Calculated properties

| compound | symmetry | functional | remark | result |
|---|---|---|---|---|
| CrTi<sub>3</sub>HfN<sub>5</sub> | I4mm | DFT (PBEsol) | - | conventional cell volume (20 atoms) 193.6 Å³ |
| ZrNi<sub>2</sub>Ge<sub>3</sub> | I4/mmm | DFT (PBEsol) | - | conventional cell volume (24 atoms) 362.2 Å³ |
| wurtzite InSb | P6<sub>3</sub>mc | PBEsol+D3(BJ) | - | conventional cell volume (4 atoms) 133.8 Å³; volume per atom 33.45 Å³ |
| YInSc<sub>2</sub>B<sub>2</sub>N<sub>6</sub> | Cm | hybrid DFT (HSE06) | - | conventional cell volume (Z = 2) 270.2 Å³ |
| Nb6V3O11 | R-3m | r²SCAN+U | - | conventional cell volume (hexagonal axes, 60 atoms) 726.0 Å³ |
| Cu4FeTiO6 | Cm | r²SCAN+U | - | conventional cell volume 275.8 Å³; number of formula units Z 2 |
| Y2Pt2O7 | Fd-3m | DFT (r2SCAN) | - | conventional cell volume (88 atoms) 1058 Å³ |
| ScAlPAs | Cc | WC | - | conventional cell volume (16 atoms) 381.9 Å³ |
| Sc<sub>2</sub>Ir<sub>6</sub>B | Fm-3m | hybrid DFT (HSE06) | - | conventional cell volume 508.4 Å³; number of atoms in the cell 36; volume per atom 14.12 Å³ |
| Ra<sub>4</sub>LaIr<sub>3</sub>O<sub>12</sub> | C2/m | DFT (r2SCAN) | - | conventional cell volume 633.6 Å³; number of formula units Z 2; volume per atom 15.84 Å³ |
| InBNP | Pmc2<sub>1</sub> | PET-OMAD-S (machine-learned potential) | - | conventional cell volume 108.8 Å³; number of formula units Z 2 |
| CaOCl | C2/m | r²SCAN+D3(BJ)-ATM | - | conventional cell volume (Z = 4) 232.4 Å³; volume per atom 19.37 Å³ |
| Cd<sub>3</sub>HgMn<sub>2</sub>Te<sub>6</sub> | P3m1 | r²SCAN+rVV10 | not the ground state | conventional cell volume (12 atoms) 402.9 Å³; volume per atom 33.57 Å³ |
| SnGeO<sub>4</sub> | P2<sub>1</sub>/c | SevenNet-0+D3(BJ) (machine-learned potential) | - | conventional cell volume 130.8 Å³; number of formula units Z 2; volume per atom 10.90 Å³ |
| FrMn<sub>2</sub>O<sub>4</sub> | P-1 | r²SCAN+U | - | conventional cell volume 111.9 Å³; number of atoms in the cell 7 |
| ZrHf<sub>2</sub>Ru<sub>3</sub> | P4/mmm | DFT (PBEsol) | - | conventional cell volume (6 atoms) 99.85 Å³; volume per atom 16.64 Å³ |
| Ce2Pd4CuGa3 | P-4m2 | PET-OMat-S (machine-learned potential) | - | conventional cell volume 189.3 Å³; number of atoms in the cell 10 |
| Hf<sub>2</sub>WC<sub>3</sub> | I4/mmm | optB88-vdW | - | conventional cell volume (12 atoms) 140.4 Å³ |
| γ-Fe | - | DFT (PBE) | not the ground state | conventional cell volume (4 atoms) 42.20 Å³; volume per atom 10.55 Å³ |
| TiS2 | P63/mmc | PBE+D3(BJ) | - | conventional cell volume 109.9 Å³; number of atoms in the cell 6 |
| LaRuCrSi2 | I-4m2 | PET-OMat-S (machine-learned potential) | - | conventional cell volume 179.4 Å³; number of atoms in the cell 10 |
| MgHfAl | P4/mmm | DFT (r2SCAN) | - | conventional cell volume 118.6 Å³; number of atoms in the cell 6 |
| Al<sub>3</sub>InS<sub>6</sub> | Cm | DFT (r2SCAN) | - | conventional cell volume 512.8 Å³; number of formula units Z 2 |
| Ba<sub>2</sub>ZnO<sub>3</sub> | Imm2 | DFT (r2SCAN) | - | conventional cell volume 211.9 Å³; number of atoms in the cell 12 |